First-principles data

crystal, symmetry, method, remark, result
Be₃Ni, "I4/mmm, tetragonal", DFT (PBEsol), -, magnetic moment 0.00 μB per formula unit
Os₃VZrSc, "P4mm, tetragonal", r2SCAN meta-GGA, -, magnetic moment 0.00 μB/formula unit
ScGeTe, "P4/nmm, tetragonal", r2SCAN meta-GGA, -, net moment m per formula unit 0.00 μB
Cr₂BaAs₂, "I4/mmm, tetragonal", DFT (PBEsol), -, total magnetic moment per formula unit 0.00 μB
BaPb2Cl6, P-3m1, r²SCAN+rVV10, -, magnetic moment 0.00 μB per formula unit
La4Mn3NiSi4, Pmm2, PW91, another spin order may be lower, magnetic moment 3.42 μB per formula unit
Fe4SbAs, Imma, optB88-vdW, another spin order may be lower, total spin moment 9.31 μB/formula unit
Al₁₂Fe₇, "P1̄, triclinic", r2SCAN meta-GGA, -, total magnetic moment 0.00 μB per formula unit
CoCu3, Pmmm, BLYP, another spin order may be lower, magnetic moment per formula unit 1.47 μB
Ru₂BiKO₆, "Imm2, orthorhombic", rSCAN, another spin order may be lower, total magnetic moment 4.00 μB per formula unit
EuZnGe, P63/mmc, r2SCAN meta-GGA, -, magnetic moment per formula unit 7.02 μB
cesium hexafluorotantalate(V), "R3̄, rhombohedral", r²SCAN+rVV10, -, magnetic moment 0.00 μB/formula unit
Cr5Rh, P4/mmm, optB86b-vdW, doubtful, magnetic moment 2.72 μB per formula unit
lithium perrhenate, "Fdd2, orthorhombic", r²SCAN+U, -, magnetic moment 0.00 μB per formula unit
LiPt₂Mn, "Fm3̄m, cubic", MS-B86bl, not the ground state, net moment per formula unit 4.44 μB
Ti₅B₂Bi, "I4/mcm, tetragonal", r2SCAN meta-GGA, -, total spin moment 2.12 μB/formula unit
Ta₂Si₃As, "P2₁/m, monoclinic", r2SCAN meta-GGA, -, magnetic moment 0.00 μB per formula unit
rutile vanadium dioxide, "P4₂/mnm, tetragonal", DFT (PBEsol), -, magnetic moment 1.00 μB/formula unit
chalcopyrite CuGaSe2, I-42d, r2SCAN meta-GGA, -, net magnetic moment 0.00 μB per formula unit
HfFeGe, I4/mmm, r2SCAN meta-GGA, -, total magnetic moment 2.57 μB/formula unit
byströmite (magnesium antimonate), -, r²SCAN+rVV10, -, magnetic moment 0.00 μB/formula unit
HfCu₃NaS₄, "P4̄3m, cubic", DFT (PBE), -, net moment 0.00 μB/formula unit
Pb2FeNbO6, P4/mmm, DFT-LDA, another spin order may be lower, net moment per formula unit 3.94 μB
NbTi₃Sb₂, "Immm, orthorhombic", DFT (PBE), -, net moment per formula unit 0.00 μB
AlCuGeSe₄, "I4̄, tetragonal", r²SCAN+rVV10, -, total spin moment 0.00 μB per formula unit
BaRaPo₂, "Amm2, orthorhombic", r2SCAN meta-GGA, -, total spin moment per formula unit 0.00 μB
MnNiCuO₄, "Cmcm, orthorhombic", r2SCAN meta-GGA, another spin order may be lower, net moment per formula unit 4.0 μB
Zr₅Te₄, "I4/m, tetragonal", r2SCAN meta-GGA, -, total spin moment per formula unit 0.00 μB
Pb2BiVO6, P4/mmm, HSE06 hybrid DFT, not the ground state, net moment m per formula unit 1.13 μB
CuNiCo, "P3m1, trigonal", DFT (PBEsol), other calculations of this phase find no net moment, magnetic moment 2.08 μB/formula unit
Cu₂CaNaH₆, "P4/mmm, tetragonal", r2SCAN meta-GGA, -, net moment m per formula unit 0.00 μB
ScAsO₃, "P6₃22, hexagonal", r²SCAN+rVV10, -, total magnetic moment per formula unit 0.00 μB